Simulation summary

According to optB88-vdW, trigonal As₃B₃GaSb [P3m1] has a modulus of rigidity (Hill average) of 74.46 GPa, a VRH Young's modulus of 175.6 GPa, an elastic modulus C11 of 194.6 GPa, an elastic modulus C12 of 41.65 GPa, an elastic modulus C13 of 25.38 GPa and an elastic modulus C33 of 250.2 GPa.